Calculated properties

With DFT (PBEsol), we obtain for Ru2Ni2Ge3Si [Pm] a unit-cell volume of 108.8 Å³ and a number of formula units Z of 1. Calculations on orthorhombic LiGaSe2 with DFT (r2SCAN) yield a unit-cell volume (16 atoms) of 375.5 Å³. With DFT (LDA), we obtain for In3Ga2P5 [I-4m2] a unit-cell volume of 459.0 Å³ and a number of formula units Z of 2. With DFT (r2SCAN), we obtain for Ba3Sb2P4 [P21/m] a unit-cell volume (Z = 2) of 609.8 Å³ and a volume per atom of 33.88 Å³. Calculations on Zr4RhPd [P4/mcc] with DFT (r2SCAN) yield a unit-cell volume of 239.9 Å³, a number of atoms in the cell of 12 and a volume per atom of 19.99 Å³. With DFT (PBEsol), we obtain for PdPtNi2GeSi [P4mm] a unit-cell volume of 77.37 Å³ and a number of formula units Z of 1. Calculations on alpha-Co2Si with MACE-MPA-0 (a learned potential that was trained on PBE), at its own relaxed structure and not DFT's yield a unit-cell volume (Z = 4) of 127.4 Å³ and a volume per atom of 10.62 Å³. Calculations on LiAgIn2Se4 [I-4] with r2SCAN+D3(BJ) yield a unit-cell volume (Z = 2) of 426.6 Å³. With DFT (r2SCAN), we obtain for Fe2In3 [P-3m1] a unit-cell volume of 96.25 Å³, a number of atoms in the cell of 5 and a volume per atom of 19.25 Å³. With r2SCAN+rVV10, we obtain for Cd2GeO4 [C2/m] a unit-cell volume (14 atoms) of 160.3 Å³. With DFT (PBE), we obtain for In3Cu5O4 [P2] a unit-cell volume of 208.0 Å³, a number of formula units Z of 1 and a volume per atom of 17.33 Å³. With TPSS, we obtain for Sr2TaNbN2O4 [I4] (remark: doubtful: the pseudopotential, basis or grid may have caused an error) a unit-cell volume of 270.0 Å³ and a number of formula units Z of 2. With DFT (PBEsol), we obtain for ZrP2 [Pnma] a unit-cell volume of 194.6 Å³ and a number of atoms in the cell of 12. With DFT (r2SCAN), we obtain for LiMn2AsN [P4/mmm] a unit-cell volume of 63.55 Å³ and a number of atoms in the cell of 5. Calculations on CsBeAs [C2/m] with DFT (PBEsol) yield a unit-cell volume (12 atoms) of 335.3 Å³. With SevenNet-l3i5 (machine-learned potential), we obtain for NbGaF3 [Pm-3m] a unit-cell volume of 84.11 Å³ and a number of formula units Z of 1.